monoclinic HfO2 [P21/c], Si on Hf's site next to interstitial N
functional: hybrid DFT (HSE06)
metastable transition level above valence band (+5/+4): 0.73 eV
metastable transition level below conduction band (+5/+4): 4.95 eV
metastable transition level above valence band (+4/+3): 0.10 eV
metastable transition level below conduction band (+4/+3): 5.59 eV
metastable transition level above valence band (+1/0): 2.79 eV
metastable transition level below conduction band (+1/0): 2.90 eV